[PBEsol] tetragonal PbTiO3: unit-cell volume = 63.48 Å³, number of atoms in the cell = 5
[LDA] InAlBN3 [P3m1]: unit-cell volume (6 atoms) = 61.61 Å³, volume per atom = 10.27 Å³
[SevenNet-0+D3(BJ) (machine-learned potential)] monoclinic ordered Cd0.5Hg0.5Se [#8]: unit-cell volume = 467.6 Å³, number of atoms in the cell = 16
[r2SCAN+rVV10] tetragonal CuIn5Te8 [#111]: unit-cell volume (14 atoms) = 478.0 Å³
[SG4] monoclinic K2HOBr [#11]: unit-cell volume (Z = 2) = 230.4 Å³
[PBEsol] tetragonal Na2CsNbO4 [#121]: unit-cell volume (Z = 2) = 282.9 Å³, volume per atom = 17.68 Å³
[PET-OMat-S (machine-learned potential)] monoclinic Ta2Pd4Ag3 [#12]: unit-cell volume = 292.3 Å³, number of atoms in the cell = 18
[HSEsol] orthorhombic Co5Ti6 [#71]: unit-cell volume (22 atoms) = 288.4 Å³
[r2SCAN] monoclinic Zn5Ga2Al4 [#12]: unit-cell volume = 370.7 Å³, number of atoms in the cell = 22
[r2SCAN] triclinic AgHg2GaSe2S2 [#1]: unit-cell volume (16 atoms) = 406.5 Å³, volume per atom = 25.41 Å³
[r2SCAN+rVV10] tetragonal Ba2SrHg2 [#127]: unit-cell volume (10 atoms) = 393.5 Å³
[r2SCAN] monoclinic Li5RuO6 [#12]: unit-cell volume = 201.1 Å³, number of formula units Z = 2, volume per atom = 8.380 Å³
[r2SCAN] tetragonal CuScOTe [#129]: unit-cell volume = 135.0 Å³, number of formula units Z = 2
[PBEsol] Al5PSb2As2 [Cm]: unit-cell volume (20 atoms) = 494.7 Å³
[r2SCAN] ZnLaYAl [F-43m]: unit-cell volume = 405.0 Å³, number of formula units Z = 4
[r2SCAN+U] rhombohedral Sr4Fe3ZrO12 [#148]: unit-cell volume (hexagonal axes) = 1454 Å³, number of atoms in the cell = 120